Crystal & Space group & Functional & g(E$_F$) [per eV per atom] \\
\hline
SrMg$_2$Si$_2$ & I4/mmm & r2SCAN meta-GGA & 0.22 \\
BaRh$_2$SnGe & I4mm & r2SCAN meta-GGA & 0.25 \\
Hf$_4$AlAsN$_2$ & P$\bar{6}$m2 & r2SCAN meta-GGA & 0.30 \\
Y$_2$Zn$_3$Ge & Fmmm & r2SCAN meta-GGA & 0.59 \\
Hf$_6$MnBi$_2$ & P$\bar{6}$2m & r2SCAN meta-GGA & 0.39 \\
CuAg5 & P4/mmm & r2SCAN meta-GGA & 0.26 \\
LaMgAuIn & F$\bar{4}$3m & r2SCAN meta-GGA & 0.37 \\
YMgCu$_2$Si$_2$ & P$\bar{3}$m1 & r2SCAN meta-GGA & 0.35 \\
Mg$_6$Ir$_{11}$B$_6$ & Pmmm & r2SCAN meta-GGA & 0.17 \\
TaBe$_2$ & Fd$\bar{3}$m & r2SCAN meta-GGA & 0.41 \\
Ca$_4$Mg$_3$Ir$_2$ & C2/m & r2SCAN meta-GGA & 0.53 \\
Y$_7$Co$_3$ & P2$_1$ & r2SCAN meta-GGA & 0.72 \\
La$_8$Co$_3$Ir$_2$ & C2/m & r2SCAN meta-GGA & 0.66 \\
AgAu$_4$Zn$_2$Al & R$\bar{3}$m & r2SCAN meta-GGA & 0.24 \\
Ti4SnC2Sb & P-6m2 & r2SCAN meta-GGA & 0.52 \\
K$_3$Cr$_2$HfSe$_6$ & C2/m & r2SCAN+rVV10 & 0.48 \\